DFT results

Task: estimate the r2SCAN result for CsAuC2 (P4/mmm).
Answer: C_v(50 K) 40.8 J/(mol K), C_v(100 K) 54.8 J/(mol K), C_v(200 K) 71.6 J/(mol K), C_v(298 K) 80.0 J/(mol K), C_v(600 K) 89.6 J/(mol K) and C_v(1000 K) 94.4 J/(mol K)

Q: What does r2SCAN give for tetragonal calcium ruthenium silicide (CaRuSi₃) (I4mm)?
A: The energy above hull (E_hull) is 92 meV/atom, the atomization energy per atom is 4.97 eV/atom, the electronic density of states at the Fermi level N(E_F) is 0.39 per eV per atom, the bare Sommerfeld coefficient is 4.55 mJ/(mol K²) and the density is 4.36 g/cm3.

Task: estimate the r2SCAN result for tetragonal intermetallic Lu₂Au₂In (P4/mbm).
Answer: energy above hull (E_hull) 0.0 meV/atom, atomization energy per atom 4.45 eV/atom, electronic density of states at the Fermi level N(E_F) 0.47 per eV per atom, bare Sommerfeld coefficient 5.55 mJ/(mol K²), density 12.9 g/cm3 and SOC-corrected formation energy -0.893 eV/atom

Q: What does PBEsol+DMFT give for tetragonal intermetallic TiMnCo₆ (P4/mmm) (+1.5% (001) biaxial strain)?
A: The Sommerfeld constant is 46.448 mJ/(mol K²).

Q: What does r2SCAN give for TiN (F-43m)?
A: The directionally averaged linear coefficient of thermal expansion (CTE) at 300 K is 3.624 ×10⁻⁶ K⁻¹, the Grüneisen coefficient at a temperature of 300 K is 0.907, the heat capacity C_p at 300 K is 37.46 J/(mol K) and the entropy S at T = 298.15 K is 32.76 J/(mol K).
In experiments on TiN (B1, Fm-3m), the heat capacity is 37.1 J/(mol K) (298.15 K). In experiments on TiN (Fm-3m), the linear thermal expansion coefficient is 9.3 10⁻⁶/K (293 to 1273 K). In experiments on TiN (osbornite, Fm-3m), the standard entropy is 30.24 J/(mol K) (298 K).

Q: What does r2SCAN give for orthorhombic intermetallic Pd₃In₂Ga₂ (Immm)?
A: The energy above hull (E_hull) is 82 meV/atom, the atomization energy per atom is 3.76 eV/atom, the electronic density of states at the Fermi level N(E_F) is 0.31 per eV per atom, the bare Sommerfeld coefficient is 5.04 mJ/(mol K²) and the density is 9.25 g/cm3.

Q: What does PBEsol+DMFT give for orthorhombic intermetallic TiAl₃Co₂Cu₄ (Amm2)?
A: The Sommerfeld constant is 19.82 mJ/(mol K²).

Q: What does r2SCAN give for orthorhombic intermetallic Y₆Zn₂Bi (Immm)?
A: The energy above hull (E_hull) is 72 meV/atom, the atomization energy per atom is 3.70 eV/atom, the electronic density of states at the Fermi level N(E_F) is 0.62 per eV per atom, the bare Sommerfeld coefficient is 13.23 mJ/(mol K²), the density is 5.73 g/cm3 and the SOC-corrected formation energy is -0.362 eV/atom.

Task: estimate the r2SCAN result for orthorhombic intermetallic ScMgGa₄ (Immm).
Answer: energy above hull (E_hull) 31 meV/atom, atomization energy per atom 3.22 eV/atom, electronic density of states at the Fermi level N(E_F) 0.35 per eV per atom, bare Sommerfeld coefficient 4.92 mJ/(mol K²) and density 5.45 g/cm3

Q: What does r2SCAN give for anhydrite-type sodium perchlorate (NaClO4)?
A: The C_v(50 K) is 34.2 J/(mol K), the C_v(100 K) is 60.0 J/(mol K), the C_v(200 K) is 84.0 J/(mol K), the C_v(298 K) is 100.8 J/(mol K), the C_v(600 K) is 129.6 J/(mol K) and the C_v(1000 K) is 141.0 J/(mol K).
When it is measured, the heat capacity is 111 J/(mol K) (298 K).

Q: What does r2SCAN give for Eu2TiO5 (Pnma)?
A: The S_vib(50 K) is 11.2 J/(mol K), the S_vib(100 K) is 42.4 J/(mol K), the S_vib(200 K) is 111.2 J/(mol K), the S_vib(298 K) is 168.8 J/(mol K), the S_vib(600 K) is 291.2 J/(mol K) and the S_vib(1000 K) is 388.8 J/(mol K).

Task: estimate the r2SCAN result for orthorhombic intermetallic Sc₆MgCo₂ (Immm).
Answer: energy above hull (E_hull) 76 meV/atom, atomization energy per atom 4.02 eV/atom, electronic density of states at the Fermi level N(E_F) 1.14 per eV per atom, bare Sommerfeld coefficient 24.12 mJ/(mol K²) and density 3.71 g/cm3

Task: estimate the r2SCAN result for rhombohedral intermetallic La₂Mn₂Cu₁₅ (R-3m).
Answer: energy above hull (E_hull) 22 meV/atom, atomization energy per atom 3.92 eV/atom, electronic density of states at the Fermi level N(E_F) 0.52 per eV per atom, bare Sommerfeld coefficient 23.4 mJ/(mol K²) and density 8.18 g/cm3

Task: estimate the PBEsol+DMFT result for tetragonal intermetallic W₂Co₆AlCu₃ (I4mm).
Answer: Sommerfeld constant 79.54 mJ/(mol K²)

Q: What does r2SCAN give for tetragonal intermetallic Ti₅ZnBi₂ (I4/mcm)?
A: The energy above hull (E_hull) is 12 meV/atom, the atomization energy per atom is 3.92 eV/atom, the electronic density of states at the Fermi level N(E_F) is 0.63 per eV per atom, the bare Sommerfeld coefficient is 11.92 mJ/(mol K²), the density is 8.07 g/cm3 and the SOC-corrected formation energy is -0.212 eV/atom.

Task: estimate the PBEsol result for cubic potassium scandium ruthenium oxide (K₂ScRuO₆) (Fm-3m).
Answer: wavenumber of the lowest-lying optical phonon at the Brillouin zone centre (negative if imaginary) 142.9 cm-1, directionally averaged linear coefficient of thermal expansion (CTE) at 300 K 8.356 ×10⁻⁶ K⁻¹, Grüneisen coefficient at a temperature of 300 K 1.334, heat capacity C_p at 300 K 203.7 J/(mol K) and entropy S at T = 298.15 K 204.0 J/(mol K)

Task: estimate the r2SCAN result for hexagonal intermetallic Mg₁₄ZnGa (P-6m2).
Answer: energy above hull (E_hull) 36 meV/atom, atomization energy per atom 1.78 eV/atom, electronic density of states at the Fermi level N(E_F) 0.36 per eV per atom, bare Sommerfeld coefficient 13.6 mJ/(mol K²) and density 2.32 g/cm3

Task: estimate the r2SCAN+rVV10 result for tetragonal lanthanum bismuth telluride (La₄BiTe₇) (P-4m2).
Answer: energy above hull (E_hull) 11 meV/atom, atomization energy per atom 4.68 eV/atom, electronic density of states at the Fermi level N(E_F) 0.18 per eV per atom, bare Sommerfeld coefficient 4.9 mJ/(mol K²), density 7.17 g/cm3 and SOC-corrected formation energy -1.597 eV/atom

Task: estimate the r2SCAN result for monoclinic lanthanum iridium silicide (La₃Ir₂Si₄) (C2/m).
Answer: energy above hull (E_hull) 72 meV/atom, atomization energy per atom 5.92 eV/atom, electronic density of states at the Fermi level N(E_F) 0.36 per eV per atom, bare Sommerfeld coefficient 7.56 mJ/(mol K²), density 7.94 g/cm3 and SOC-corrected formation energy -0.950 eV/atom

Q: What does r2SCAN give for tetragonal cadmium beryllium sulfide (Cd₄BeS₅) (I-4)?
A: The C_v(50 K) is 73 J/(mol K), the C_v(100 K) is 133 J/(mol K), the C_v(200 K) is 199 J/(mol K), the C_v(298 K) is 223 J/(mol K), the C_v(600 K) is 242 J/(mol K) and the C_v(1000 K) is 247 J/(mol K).

Task: estimate the r2SCAN result for hexagonal intermetallic CrPd₅ (P-62m).
Answer: energy above hull (E_hull) 37 meV/atom, atomization energy per atom 4.07 eV/atom, electronic density of states at the Fermi level N(E_F) 1.35 per eV per atom, bare Sommerfeld coefficient 19.08 mJ/(mol K²) and density 10.88 g/cm3

Task: estimate the r2SCAN+U result for orthorhombic potassium plutonium chloride (K₂Pu₂Cl₇) (Cmmm).
Answer: energy above hull (E_hull) 15 meV/atom, electronic density of states at the Fermi level N(E_F) 0.74 per eV per atom, bare Sommerfeld coefficient 19.0 mJ/(mol K²), density 3.92 g/cm3 and density of states at the Fermi energy including spin-orbit interaction 0.80 per eV per atom

Task: estimate the PBEsol+DMFT result for SrNi2Mg3 (P6/mmm).
Answer: Sommerfeld constant 7.680 mJ/(mol K²)

Task: estimate the r2SCAN+rVV10 result for tetragonal SnZnCuAgSe₄ (I-4).
Answer: C_v(50 K) 80.8 J/(mol K), C_v(100 K) 142.4 J/(mol K), C_v(200 K) 181.6 J/(mol K), C_v(298 K) 191.2 J/(mol K), C_v(600 K) 197.6 J/(mol K) and C_v(1000 K) 198.4 J/(mol K)